DFT results

crystal & space group & theory & remark & result \\
\hline
ordered NbGaGe$_{0.5}$Si$_{0.5}$ & Cmcm & r2SCAN & - & volume of the unit cell 391.9 Å³; number of atoms in the cell 24 \\
Sb2OSSe & C2/m & r2SCAN+D3(BJ) & - & volume of the unit cell (Z = 4) 456.2 Å³; volume per atom 22.81 Å³ \\
BaTiO$_3$ (barium titanate) & R-3 & MACE-MPA-0 (machine-learned potential) & - & volume of the unit cell (hexagonal axes) 441.5 Å³; number of formula units Z 6 \\
CoNiW$_2$Sb$_4$ & P-3m1 & SevenNet-l3i5 (machine-learned potential) & doubtful: it relaxed to a cell whose proportions differ from the given one's by over 8% & volume of the unit cell 151.8 Å³; number of atoms in the cell 8; volume per atom 18.97 Å³ \\
1T-titanium disulfide & - & r2SCANh & - & volume of the unit cell 60.84 Å³; number of atoms in the cell 3 \\
VO2Br & P21/m & r2SCAN+rVV10 & - & volume of the unit cell 140.5 Å³; number of atoms in the cell 8; volume per atom 17.56 Å³ \\
Sn$_2$MnSe$_3$S$_3$ & Cm & r2SCAN+rVV10 & - & volume of the unit cell (Z = 2) 420.0 Å³ \\
C14 ZrOs$_2$ & - & PBE & - & volume of the unit cell (Z = 4) 203.4 Å³ \\
Li2ClF & P4/mmm & r2SCAN & - & volume of the unit cell 51.43 Å³; number of formula units Z 1 \\
ordered GaSn$_{0.75}$Ge$_{0.25}$ & I-42m & PET-OMAD-S (machine-learned potential) & - & volume of the unit cell (16 atoms) 344.3 Å³ \\
Sr$_8$Ca$_7$AgO$_{16}$ & C2/m & r2SCAN0 & - & volume of the unit cell (64 atoms) 983.7 Å³ \\
CuAl$_3$N$_2$S$_2$ & P-4m2 & r2SCAN & - & volume of the unit cell (8 atoms) 111.3 Å³ \\
LuCo$_3$Be$_2$ & P6/mmm & r2SCAN & - & volume of the unit cell 72.72 Å³; number of formula units Z 1; volume per atom 12.12 Å³ \\
ordered HgS$_{0.75}$Te$_{0.25}$ & Amm2 & optB86b-vdW & - & volume of the unit cell 456.9 Å³; number of atoms in the cell 16; volume per atom 28.56 Å³ \\
Mg$_2$AlGa$_3$O$_8$ & Cm & HSE06 & - & volume of the unit cell 256.0 Å³; number of formula units Z 2 \\
Hf$_2$Al$_3$C$_4$ & P6$_3$/mmc & r2SCAN & - & volume of the unit cell 211.1 Å³; number of formula units Z 2 \\